Calculated properties

Formula & Symmetry & Functional & Remark & Result \\
\hline
La2NiTiO6 & R-3 & PET-OMat-S (machine-learned potential) & not the ground state & cell volume (hexagonal axes, 30 atoms) 369.9 Å³ \\
hexagonal Pd$_2$Co$_3$In$_3$ & P$\bar{6}$2m & PET-OMat-S (machine-learned potential) & - & unit cell volume 136.0 Å³; number of atoms in the cell 8 \\
Zr2SnPtS8 & C2/m & CHGNet 0.3.0+D3(BJ) (machine-learned potential) & - & cell volume 498.8 Å³; number of atoms in the cell 24; volume per atom 20.79 Å³ \\
monoclinic FeNi$_4$Pt & C2/m & r²SCAN & - & cell volume 139.7 Å³; number of atoms in the cell 12 \\
Ag2BeSiS4 & Pc & r2SCAN+rVV10 & - & unit cell volume 303.7 Å³; number of formula units Z 2 \\
orthorhombic In$_2$Ga$_2$As$_2$PSb & Cmm2 & GGA-PBEsol & - & cell volume V 417.6 Å³; number of formula units Z 2 \\
tetragonal Nb$_5$Ag$_2$ & I4/mmm & GGA-PBEsol & - & cell volume (14 atoms) 242.7 Å³ \\
orthorhombic Ti$_2$NbN$_3$ & Immm & PET-OMat-S (machine-learned potential) & - & cell volume V 121.3 Å³; number of formula units Z 2; volume per atom 10.11 Å³ \\
trigonal InGa$_5$As$_3$Bi$_3$ & P3m1 & DFT-LDA & - & volume of the conventional unit cell (Z = 1) 326.4 Å³; volume per atom 27.20 Å³ \\
rhombohedral Zn$_2$In$_2$O$_5$ & R3m & r²SCAN & - & volume of the unit cell (hexagonal axes) 348.1 Å³; number of formula units Z 3 \\
orthorhombic BeB$_2$C$_2$ & Pmmn & r²SCAN & - & volume of the unit cell 155.6 Å³; number of atoms in the cell 20; volume per atom 7.780 Å³ \\
hexagonal SrAgBi & P6$_3$/mmc & MACE-MPA-0+D3(BJ) (machine-learned potential) & - & conventional cell volume 168.4 Å³; number of formula units Z 2 \\
rhombohedral Ce$_3$Sc$_4$O$_{12}$ & R3 & r²SCAN & - & unit cell volume (hexagonal axes, Z = 3) 733.6 Å³ \\
orthorhombic Li$_3$Ni$_7$Zn$_2$B$_6$ & C222 & r²SCAN & - & conventional cell volume 353.9 Å³; number of formula units Z 2 \\
hexagonal Sc$_5$ZrN$_4$ & P6$_3$/mmc & r2SCAN+rVV10 & - & volume of the unit cell 277.0 Å³; number of atoms in the cell 20 \\
monoclinic Ba$_4$Y$_2$Cu$_6$NiO$_{15}$ & Cm & r2SCAN+U & - & unit cell volume 1492 Å³; number of atoms in the cell 112 \\
trigonal LaAl$_2$Si$_2$ & P$\bar{3}$m1 & GGA-PBEsol & - & cell volume (5 atoms) 106.3 Å³ \\
tetragonal AgCuSc$_2$Se$_4$ & I$\bar{4}$2m & PET-OMAD-S (machine-learned potential) & - & unit cell volume 399.2 Å³; number of formula units Z 2; volume per atom 24.95 Å³ \\
hexagonal SiSn & P6$_3$/mmc & GGA-PBE & - & cell volume (4 atoms) 91.68 Å³; volume per atom 22.92 Å³ \\
Fe3Se8 & R-3 & r²SCAN & - & cell volume V (hexagonal axes) 690.7 Å³; number of atoms in the cell 33 \\
tetragonal Au$_2$AgZn & P4/mmm & r²SCAN & - & volume of the unit cell 66.00 Å³; number of formula units Z 1 \\
cubic MoNiAl$_2$ & Fm$\bar{3}$m & r²SCAN & - & conventional cell volume 214.7 Å³; number of atoms in the cell 16 \\
monoclinic Sr$_4$CaO$_5$ & C2/m & r²SCAN & - & unit cell volume (20 atoms) 329.8 Å³; volume per atom 16.49 Å³ \\
monoclinic YInGa$_3$Al$_3$N$_8$ & Pm & PET-OMat-S (machine-learned potential) & - & conventional cell volume (Z = 1) 201.2 Å³ \\
SrCu3 & R-3m & GGA-PBEsol & - & volume of the conventional unit cell (hexagonal axes, 12 atoms) 232.0 Å³; volume per atom 19.33 Å³ \\
orthorhombic Ba$_4$InGe$_3$ & Pmm2 & r²SCAN & - & unit cell volume 282.1 Å³; number of atoms in the cell 8 \\
orthorhombic Ag$_5$Sn & Cmmm & r²SCAN & - & cell volume V 219.7 Å³; number of formula units Z 2 \\
tetragonal lutetium oxychloride & P4/nmm & DFT-LDA & - & unit cell volume (Z = 2) 90.59 Å³; volume per atom 15.10 Å³ \\
monoclinic Zn$_4$SeTe$_3$ & Cm & GGA-PBE & - & unit cell volume (16 atoms) 444.8 Å³ \\
rhombohedral hexabromodisilane & R$\bar{3}$ & HSE06+D3 & doubtful: two programs disagree under rev-vdW-DF2 & conventional cell volume (hexagonal axes) 880.7 Å³; number of atoms in the cell 24 \\
Ca2Sn2AsP & P4mm & HSE & - & volume of the unit cell 158.8 Å³; number of formula units Z 1 \\
wurtzite gallium(III) nitride & P6$_3$mc & PET-OMAD-S (machine-learned potential) & - & conventional cell volume 45.52 Å³; number of formula units Z 2 \\